Calculated properties

ZnNdPO (R-3m, No. 166) was studied in r2SCAN meta-GGA, where its ratio of bulk modulus to shear modulus equals 1.82, its longitudinal elastic wave velocity (vl) equals 5.49 km s⁻¹, its transverse speed of sound equals 3.09 km s⁻¹, its Debye-averaged speed of sound equals 3.44 km s⁻¹, its Debye characteristic temperature equals 392 K and its minimum lattice thermal conductivity κ_min equals 0.95 W/(m·K). Within r2SCAN meta-GGA, the rubidium nickel uranium sulfide RbNiU2S4 (Cmcm, No. 63) is found to have an E_form of -1.6 eV atom⁻¹. the yttrium iridium silicide YIrSi (Pnma, No. 62) was studied in r2SCAN meta-GGA, where its per-atom electron population of the occupied Y(4d) states equals 2.2, its centroid of the occupied Y 4d PDOS (EF = 0) equals -2.81 eV, its per-atom electron population of the occupied Ir(5d) states equals 8.0, its centroid of the occupied Ir 5d PDOS (EF = 0) equals -3.18 eV, its per-atom electron population of the occupied Si(3p) states equals 2.9 and its centroid of the occupied Si 3p PDOS (EF = 0) equals -3.68 eV. the Ti2AlN(0001) (P6_3/mmc)/CaMg2As2(0001) (P-3m1) interface was studied in r2SCAN+rVV10, where its shortest distance across the interface equals 2.69 angstrom and its interfacial dipole shift equals 2.52 eV. Within r2SCAN+rVV10, the rubidium gold thorium sulfide RbAuThS3 (Cmcm, No. 63) is found to have an energy above the ground-state hull of 18 meV/atom, an energy of cohesion of 4.95 eV atom⁻¹, a ρ of 6.37 g/cc and an E_form (SOC) of -1.572 eV atom⁻¹. Within GGA-PBEsol, KCsAs2O4 (C2, No. 5) (on the lattice of CsKSb2O4) is found to have a wavenumber of the lowest-lying optical phonon at the Brillouin zone centre (negative if imaginary) of -132.3 cm^-1, a mean clamped-ion dielectric constant of 3.199 and a directionally averaged long-wavelength refractive index of 1.788. Within r2SCAN meta-GGA, the magnesium hafnium oxide Mg6HfO8 (Fm-3m, No. 225) is found to have a main component Vzz of the EFG tensor at Mg of 0.107 ×10²¹ V/m², a Mg quadrupolar asymmetry parameter ηQ of 0.05, a magnitude of CQ(Mg) of 0.513 MHz, a highest ν_NQR(Mg) of 0.154 MHz and a main component Vzz of the EFG tensor at Hf of 0.00 ×10²¹ V/m². the hafnium niobium titanium oxide HfNb2TiO8 (P2/m, No. 10) was studied in r2SCAN meta-GGA, where its length of lattice vector a equals 4.770 angstrom, its cell length b equals 3.091 angstrom, its c-axis lattice parameter equals 9.533 angstrom, its ρ equals 6.383 g/cc, its mean distance to the closest neighbouring atom equals 2.019 angstrom and its lattice parameter β (conventional cell) equals 90.88 °.